{"compound": "Pd8AuAl2", "space_group": "Immm", "method": "r2SCAN meta-GGA", "unscreened Drude ħω_p [eV]": 4.28, "minimum unscreened ħω_p over polarizations [eV]": 4.10, "plasmonic figure of merit −ε′/ε″ at 633 nm": 0.40, "percentage of solar radiation absorbed by an opaque slab [%]": 35, "daylight transmission at 10 nm thickness [%]": 24, "bandwidth of hyperbolic dispersion [eV]": 0.00}
{"compound": "tetragonal AuScY2O", "space_group": "P4/mmm, No. 123", "method": "r2SCAN meta-GGA", "unscreened Drude ħω_p [eV]": 2.89, "minimum unscreened ħω_p over polarizations [eV]": 2.75, "ħω of the lowest plasmon [eV]": 3.58, "spectral width of the transmission window above the plasmon [eV]": 0.00, "percentage of solar radiation absorbed by an opaque slab [%]": 49, "daylight transmission at 10 nm thickness [%]": 27}
{"compound": "tetragonal Cu3NiLa2Si4", "space_group": "P-4m2, No. 115", "method": "r2SCAN meta-GGA", "unscreened Drude ħω_p [eV]": 4.87, "minimum unscreened ħω_p over polarizations [eV]": 4.74, "ħω of the lowest plasmon [eV]": 15.10, "percentage of solar radiation absorbed by an opaque slab [%]": 47, "daylight transmission at 10 nm thickness [%]": 32, "bandwidth of hyperbolic dispersion [eV]": 0.00}
{"compound": "hexagonal Pb3Zr5Se", "space_group": "P6_3/mcm, No. 193", "method": "r2SCAN meta-GGA", "unscreened Drude ħω_p [eV]": 2.28, "minimum unscreened ħω_p over polarizations [eV]": 1.94, "ħω of the lowest plasmon [eV]": 16.26, "percentage of solar radiation absorbed by an opaque slab [%]": 49, "daylight transmission at 10 nm thickness [%]": 28, "bandwidth of hyperbolic dispersion [eV]": 0.00}
{"compound": "Mg8Cu", "space_group": "I4/mmm", "method": "r2SCAN meta-GGA", "unscreened Drude ħω_p [eV]": 6.84, "minimum unscreened ħω_p over polarizations [eV]": 6.66, "ħω of the lowest plasmon [eV]": 11.11, "plasmonic figure of merit −ε′/ε″ at 633 nm": 2.5, "percentage of solar radiation absorbed by an opaque slab [%]": 13, "daylight transmission at 10 nm thickness [%]": 22}
{"compound": "orthorhombic AlV3B4", "space_group": "Pmmm, No. 47", "method": "r2SCAN meta-GGA", "unscreened Drude ħω_p [eV]": 3.72, "minimum unscreened ħω_p over polarizations [eV]": 2.55, "ħω of the lowest plasmon [eV]": 22.98, "percentage of solar radiation absorbed by an opaque slab [%]": 47, "daylight transmission at 10 nm thickness [%]": 20, "bandwidth of hyperbolic dispersion [eV]": 0.00}
{"compound": "rhombohedral In4ZnMg2Sr", "space_group": "R-3m, No. 166", "method": "r2SCAN meta-GGA", "unscreened Drude ħω_p [eV]": 4.40, "minimum unscreened ħω_p over polarizations [eV]": 3.31, "ħω of the lowest plasmon [eV]": 10.91, "plasmonic figure of merit −ε′/ε″ at 633 nm": 0.80, "percentage of solar radiation absorbed by an opaque slab [%]": 23, "daylight transmission at 10 nm thickness [%]": 16}
{"compound": "tetragonal Ga3ZnAg4Ca2", "space_group": "P-4m2, No. 115", "method": "r2SCAN meta-GGA", "unscreened Drude ħω_p [eV]": 6.16, "minimum unscreened ħω_p over polarizations [eV]": 5.60, "ħω of the lowest plasmon [eV]": 10.95, "plasmonic figure of merit −ε′/ε″ at 633 nm": 2.0, "percentage of solar radiation absorbed by an opaque slab [%]": 21, "daylight transmission at 10 nm thickness [%]": 40}
{"compound": "Ca2YCu4Ge4", "space_group": "Immm", "method": "r2SCAN meta-GGA", "unscreened Drude ħω_p [eV]": 3.76, "minimum unscreened ħω_p over polarizations [eV]": 2.94, "ħω of the lowest plasmon [eV]": 15.12, "percentage of solar radiation absorbed by an opaque slab [%]": 50, "daylight transmission at 10 nm thickness [%]": 36, "bandwidth of hyperbolic dispersion [eV]": 0.00}
{"compound": "V2Fe3Si", "space_group": "P63/mmc", "method": "r2SCAN meta-GGA", "unscreened Drude ħω_p [eV]": 2.30, "minimum unscreened ħω_p over polarizations [eV]": 1.91, "ħω of the lowest plasmon [eV]": 20.21, "percentage of solar radiation absorbed by an opaque slab [%]": 40, "daylight transmission at 10 nm thickness [%]": 16, "bandwidth of hyperbolic dispersion [eV]": 0.00}
{"compound": "HfIrCu4", "space_group": "F-43m", "method": "r2SCAN meta-GGA", "unscreened Drude ħω_p [eV]": 3.46, "ħω of the lowest plasmon [eV]": 16.09, "percentage of solar radiation absorbed by an opaque slab [%]": 43, "daylight transmission at 10 nm thickness [%]": 23, "average imaginary part of the interband relative permittivity (800–2500 nm)": 40}
{"compound": "Sr4Ca3Sn3N2", "space_group": "Cmmm", "method": "r2SCAN meta-GGA", "unscreened Drude ħω_p [eV]": 1.55, "minimum unscreened ħω_p over polarizations [eV]": 0.58, "ħω of the lowest plasmon [eV]": 7.34, "percentage of solar radiation absorbed by an opaque slab [%]": 62, "daylight transmission at 10 nm thickness [%]": 37, "bandwidth of hyperbolic dispersion [eV]": 0.00}
{"compound": "tetragonal RuTiZr", "space_group": "P4/nmm, No. 129", "method": "r2SCAN meta-GGA", "unscreened Drude ħω_p [eV]": 4.03, "minimum unscreened ħω_p over polarizations [eV]": 2.71, "ħω of the lowest plasmon [eV]": 10.15, "percentage of solar radiation absorbed by an opaque slab [%]": 41, "daylight transmission at 10 nm thickness [%]": 16, "bandwidth of hyperbolic dispersion [eV]": 0.00}
{"compound": "triclinic In2Zn2Ag5", "space_group": "P-1, No. 2", "method": "r2SCAN meta-GGA", "unscreened Drude ħω_p [eV]": 6.93, "minimum unscreened ħω_p over polarizations [eV]": 6.54, "ħω of the lowest plasmon [eV]": 9.06, "plasmonic figure of merit −ε′/ε″ at 633 nm": 1.4, "percentage of solar radiation absorbed by an opaque slab [%]": 18, "daylight transmission at 10 nm thickness [%]": 21}
{"compound": "orthorhombic PdRhCa", "space_group": "Imma, No. 74", "method": "r2SCAN meta-GGA", "unscreened Drude ħω_p [eV]": 4.37, "minimum unscreened ħω_p over polarizations [eV]": 3.73, "ħω of the lowest plasmon [eV]": 9.04, "plasmonic figure of merit −ε′/ε″ at 633 nm": 0.62, "percentage of solar radiation absorbed by an opaque slab [%]": 34, "daylight transmission at 10 nm thickness [%]": 28}
{"compound": "orthorhombic Pt3Mg", "space_group": "Cmmm, No. 65", "method": "r2SCAN meta-GGA", "unscreened Drude ħω_p [eV]": 7.10, "minimum unscreened ħω_p over polarizations [eV]": 6.57, "plasmonic figure of merit −ε′/ε″ at 633 nm": 0.77, "percentage of solar radiation absorbed by an opaque slab [%]": 27, "daylight transmission at 10 nm thickness [%]": 28, "bandwidth of hyperbolic dispersion [eV]": 0.00}